formula  symmetry  method  remark  result
ScBN2  P3m1  DFT (PBE)  -  volume of the unit cell 41.26 Å³; number of atoms in the cell 4
Nb2VO5  P21/c  r2SCAN+U  -  unit-cell volume 363.2 Å³; number of atoms in the cell 32
lanthanum manganese oxide LaMnO4  P2_1/c  r2SCAN+U  -  unit cell volume 328.6 Å³; number of atoms in the cell 24; volume per atom 13.69 Å³
CaFe6Ga6  Immm  r2SCAN meta-GGA  -  unit cell volume (26 atoms) 374.7 Å³
intermetallic Ba8NiAu2Zn  P2/m  r2SCAN meta-GGA  -  unit cell volume 580.2 Å³; number of atoms in the cell 12
calcium cerium iodide CaCe2I6  C2/m  r2SCAN+rVV10  -  unit cell volume (18 atoms) 726.7 Å³; volume per atom 40.37 Å³
potassium cobalt fluoride K3Co2F9  P6_3/mmc  PBE+U  -  unit cell volume (Z = 2) 430.6 Å³
yttrium indium arsenide YIn4As5  I-4m2  HSE06 hybrid DFT  -  unit-cell volume 591.7 Å³; number of formula units Z 2
GePO3N  P1  r2SCAN meta-GGA  -  cell volume (Z = 1) 84.30 Å³
chalcopyrite CuAlTe2  -  DFT (PBE)  -  conventional cell volume 456.8 Å³; number of atoms in the cell 16; volume per atom 28.55 Å³
rock-salt SnSe  -  DFT (PBEsol)  -  volume of the conventional unit cell 211.3 Å³; number of atoms in the cell 8
scandium titanium arsenide Sc2TiAs3  I4/mmm  r2SCAN meta-GGA  -  conventional cell volume 232.7 Å³; number of atoms in the cell 12
tantalum germanide Ta3Ge2  P4/mbm  r2SCAN meta-GGA  -  conventional cell volume (10 atoms) 164.7 Å³
lanthanum tantalum oxide LaTaO4  Cmc2_1  r2SCAN meta-GGA  -  volume of the unit cell (24 atoms) 328.5 Å³
calcium manganese oxide CaMn2O4  Fddd  HSE06 hybrid DFT  -  conventional cell volume (56 atoms) 664.7 Å³
lanthanum zinc cadmium silicide La2ZnCdSi2  C2  PET-MAD-S 1.6 (machine-learned potential)  -  volume of the conventional unit cell 286.0 Å³; number of atoms in the cell 12
RbZn2SbTe  I4mm  HSE06 hybrid DFT  -  unit cell volume (10 atoms) 305.5 Å³
YSnAs2  P4/mmm  PET-OMAD-S (machine-learned potential)  -  unit-cell volume 96.00 Å³; number of atoms in the cell 4
intermetallic CaNi2Cu4  I4/mmm  PET-OMat-S (machine-learned potential)  -  unit cell volume (14 atoms) 191.2 Å³; volume per atom 13.66 Å³
intermetallic MnPt2Co3  C2/m  HISS  -  unit cell volume 169.0 Å³; number of formula units Z 2; volume per atom 14.09 Å³
intermetallic Fe2Pt3Pd3  P4mm  SevenNet-l3i5 (machine-learned potential)  -  cell volume 119.0 Å³; number of atoms in the cell 8
scandium aluminum boride ScAlB4  Pmmm  DFT-LDA  -  cell volume V (Z = 1) 52.76 Å³; volume per atom 8.793 Å³
tin silicide SnSi2  Cm  PBE+D3(BJ)  -  unit cell volume (Z = 8) 589.8 Å³; volume per atom 24.57 Å³
intermetallic RuFe2  Fmmm  MACE-MPA-0 (machine-learned potential)  -  unit cell volume 154.8 Å³; number of atoms in the cell 12
BaY2ZnO5  Pnma  r2SCAN+rVV10  -  unit cell volume (Z = 4) 493.9 Å³
chalcopyrite-type ZnGeP2  -  r2SCAN+D3(BJ)  -  unit-cell volume (Z = 4) 313.6 Å³
chromium indium boride Cr2InB2  Cmmm  DFT (PBEsol)  -  unit cell volume 105.6 Å³; number of formula units Z 2
ZrOTe  P4/nmm  DFT-LDA  -  unit cell volume (Z = 2) 111.9 Å³
intermetallic CrPt9Ag2  P4/mmm  r2SCAN meta-GGA  doubtful  cell volume 184.2 Å³; number of formula units Z 1
magnesium thorium nitride Mg4ThN4  P2/c  r2SCAN meta-GGA  -  volume of the conventional unit cell (Z = 2) 261.4 Å³
NaZn4Bi2  R-3m  MACE-MPA-0 (machine-learned potential)  -  conventional cell volume (hexagonal axes, Z = 3) 518.1 Å³
CaMgAg2Au3  C2  N12  -  unit-cell volume (14 atoms) 270.3 Å³